ClGdMoO4 (#12)
functional: r2SCAN
single-crystal elastic constant C11: 140 GPa
single-crystal elastic constant C12: 39.8 GPa
single-crystal elastic constant C13: 63.4 GPa
single-crystal elastic constant C22: 155 GPa
single-crystal elastic constant C23: 28.5 GPa
single-crystal elastic constant C33: 122 GPa

devitrite (Ca3Na2O16Si6)
functional: r2SCAN
single-crystal elastic constant C44: 42.1 GPa
single-crystal elastic constant C55: 41.5 GPa
single-crystal elastic constant C66: 24.5 GPa
single-crystal elastic constant C14: -7.8 GPa
single-crystal elastic constant C15: 1.4 GPa
single-crystal elastic constant C16: 0.0 GPa

Hf(AsO4)F (C2/m)
functional: r2SCAN
single-crystal elastic constant C44: 28.9 GPa
single-crystal elastic constant C55: 71.8 GPa
single-crystal elastic constant C66: 42.5 GPa
single-crystal elastic constant C15: 37.6 GPa
single-crystal elastic constant C25: 4.0 GPa
single-crystal elastic constant C35: 31.2 GPa

Co5GaMn4 (#123)
functional: r2SCAN
single-crystal elastic constant C11: 294 GPa
single-crystal elastic constant C12: 140 GPa
single-crystal elastic constant C13: 139 GPa
single-crystal elastic constant C33: 294 GPa
single-crystal elastic constant C44: 139 GPa
single-crystal elastic constant C66: 147 GPa

CuKS3Th (#63)
functional: r2SCAN
single-crystal elastic constant C11: 102 GPa
single-crystal elastic constant C12: 17.3 GPa
single-crystal elastic constant C13: 16.8 GPa
single-crystal elastic constant C22: 35.4 GPa
single-crystal elastic constant C23: 17.0 GPa
single-crystal elastic constant C33: 121 GPa

As6Ba2Cu7O24 (#2)
functional: r2SCAN
single-crystal elastic constant C24: 15.3 GPa
single-crystal elastic constant C25: 4.8 GPa
single-crystal elastic constant C26: 0.6 GPa
single-crystal elastic constant C34: 3.8 GPa
single-crystal elastic constant C35: 1.3 GPa
single-crystal elastic constant C36: -3.7 GPa

Ga2SeS2 (Cc)
functional: r2SCAN
single-crystal elastic constant C46: -0.7 GPa

N3Ti2Zr2 (#12)
functional: r2SCAN
single-crystal elastic constant C44: 138 GPa
single-crystal elastic constant C55: 113 GPa
single-crystal elastic constant C66: 163 GPa
single-crystal elastic constant C15: 37.1 GPa
single-crystal elastic constant C25: -13.9 GPa
single-crystal elastic constant C35: 2.4 GPa